First-principles data

According to HSE06 hybrid DFT, orthorhombic Ir₂AuZn₄ (space group No. 65) (remark: doubtful: it includes the strain energy of another functional's geometry) has an E_form of -0.29 eV per atom.

According to WC, monoclinic Zr₃Nb₅Si₈ (space group No. 6) has an E_form of -0.76 eV per atom.

At the r2SCAN meta-GGA level, monoclinic TlMgRu₂O₈ (space group No. 12) shows an E_form of -1.19 eV per atom.

According to r2SCAN meta-GGA, NiAu2Sn4 (space group C2/m) has an E_form of -0.15 eV per atom.